## Zn₃TeS₂ (#9), positive charge carriers (holes)
r²SCAN + SOC results
Seebeck coefficient at 900 K (doping 1e+18 per cm³): 674 μV/K
Seebeck coefficient at 900 K (doping 1e+19 per cm³): 477 μV/K
Seebeck coefficient at 900 K (doping 1e+20 per cm³): 286 μV/K
Seebeck coefficient at 900 K (doping 1e+21 per cm³): 123 μV/K